First-principles data

Q: What does r²SCAN give for Li2Sr3Ni3P2 (R-3m, no. 166)?
A: The cell volume (hexagonal axes, 30 atoms) is 609.3 Å³.